half-Heusler GdPtBi / r2SCAN meta-GGA (remark: other calculations of this phase find no net moment) / total spin moment 7.01 μB per formula unit
Bi5Rh2O12 (No. 12) / r2SCAN meta-GGA / net magnetic moment 0.00 μB per formula unit
YTi4Mn2 (I4/mmm) / r2SCAN meta-GGA / magnetic moment per formula unit 0.00 μB
Ba3HfO5 (Amm2) / r2SCAN meta-GGA / magnetic moment per formula unit 0.00 μB